{"compound": "Al₂CoPt₂", "space_group": "I4/mmm", "method": "r2SCAN meta-GGA", "computed band gap [eV]": 0.00}
{"compound": "LuNOV", "space_group": "P4/mmm", "system": "biaxial ε∥ = +3%, (001) plane", "method": "DFT (PBEsol)", "remark": "doubtful: the gap is so narrow that the bands may be crossed or inverted", "computed band gap [eV]": 0.14}
{"compound": "Cs2Li2CeSe4", "space_group": "C2/m", "method": "HSE06 hybrid DFT", "computed band gap [eV]": 1.69}
{"compound": "titanium(III) oxide", "space_group": "Cc", "method": "HSE06 hybrid DFT", "computed band gap [eV]": 1.80, "experiment": "Ti2O3 (corundum): band gap = 0.1 eV (approximate, low-temperature semiconducting phase)"}